First-principles data

| compound | symmetry | theory | result |
|---|---|---|---|
| NaBiO3 | R3c | r²SCAN | cell volume V (hexagonal axes, Z = 6) 394.9 Å³ |
| Sr2Fe2OSe2F2 | I4/mmm | r²SCAN | volume of the unit cell (18 atoms) 310.6 Å³; volume per atom 17.26 Å³ |
| RbAgBr3 | P21/c | r²SCAN | unit cell volume 645.8 Å³; number of atoms in the cell 20 |
| TiV2NbO8 | C2/m | GGA-PBE | unit cell volume (Z = 2) 258.3 Å³ |
| AgSbSe2 | P4/mmm | GGA-PBEsol | unit cell volume (Z = 1) 90.54 Å³; volume per atom 22.64 Å³ |
| Zr8Co2NiPd | P422 | PET-OMat-S (machine-learned potential) | unit cell volume (12 atoms) 227.0 Å³ |
| RbBrF4 | I4/mcm | r²SCAN+U | volume of the conventional unit cell 469.9 Å³; number of formula units Z 4 |
| SrCu | R-3m | r²SCAN | conventional cell volume (hexagonal axes) 373.7 Å³; number of formula units Z 6; volume per atom 31.14 Å³ |
| VSn | I4/mmm | LDA | unit cell volume 145.1 Å³; number of formula units Z 4 |
| Hf8Si | I4/mmm | r²SCAN | cell volume V 376.4 Å³; number of formula units Z 2; volume per atom 20.91 Å³ |
| CdTl4Sb4Te | R3m | PET-MAD-S 1.6 (machine-learned potential) | unit cell volume (hexagonal axes) 1109 Å³; number of formula units Z 3 |
| B-Nb2O5 | C2/c | GGA-PBE | cell volume (Z = 4) 349.2 Å³; volume per atom 12.47 Å³ |
| CaAg2Te2 | P-3m1 | r²SCAN | unit cell volume 138.1 Å³; number of atoms in the cell 5 |
| MgCl2 | P42/mnm | PBEsol+D3 | unit-cell volume 126.4 Å³; number of formula units Z 2 |
| SrCaO2 | Pnma | r²SCAN+D3(BJ)-ATM | conventional cell volume 250.1 Å³; number of formula units Z 4; volume per atom 15.63 Å³ |
| Pb2TeI2 | R-3m | r²SCAN+rVV10 | unit cell volume (hexagonal axes) 586.4 Å³; number of atoms in the cell 15 |